Simulation summary

r2SCAN run on ScIr2 on Si(001) finished: interface energy = -0.67 J/m²